First-principles data

compound & space group & functional & result \\
\hline
HfCuSiSb & P4/nmm & r²SCAN & cell volume (Z = 2) 144.4 Å³ \\
Zn2TiSnN4 & Pmn21 & r²SCAN+rVV10 & unit cell volume 201.8 Å³; number of formula units Z 2 \\
MgMn₆Ge₆ & P6/mmm & GGA-PBEsol & unit cell volume (13 atoms) 177.0 Å³ \\
AlNbO4 & Pnc2 & SevenNet-0 (machine-learned potential) & conventional cell volume (12 atoms) 126.0 Å³ \\
Ca₂MgSe₃ & Cc & GGA-PBEsol & conventional cell volume (Z = 4) 752.8 Å³ \\
Sr₂Ta₂O₇ & Cmcm & MACE-MPA-0+D3(BJ) (machine-learned potential) & unit cell volume (Z = 4) 625.8 Å³ \\
MgZnSSe & P3m1 & MACE-MPA-0 (machine-learned potential) & conventional cell volume 377.0 Å³; number of atoms in the cell 16 \\
AgCuZnSnSe4 & I-4 & r²SCAN+rVV10 & conventional cell volume (Z = 2) 388.5 Å³ \\